ZrP2S7 (space group Fddd), at 300 K; r2SCAN+rVV10; upper cut-off frequency enclosing 50% of the integrated spectral thermal conductivity κ(ω) 33 cm^-1; upper cut-off frequency enclosing 90% of the integrated spectral thermal conductivity κ(ω) 97 cm^-1
NpP4S12 (space group I41/a, tetragonal); r2SCAN meta-GGA; E_hull 0.0 meV/atom; cohesive energy E_c 3.70 eV/atom; volumetric mass density 2.90 g/cc; formation enthalpy with spin-orbit coupling -0.533 eV/atom
BiSn2Sr2 (space group Cmmm, orthorhombic); r2SCAN+rVV10; resistivity–mean free path product along the worst axis 50.5 ×10⁻¹⁶ Ω m²
C12H14Cl2Te (space group P-1, triclinic); r2SCAN+rVV10; C–H nearest-neighbor distance 1.08 Å; closest C–C contact distance 1.21 Å; C–Te nearest-neighbor distance 2.02 Å; Te–Cl nearest-neighbor distance 2.51 Å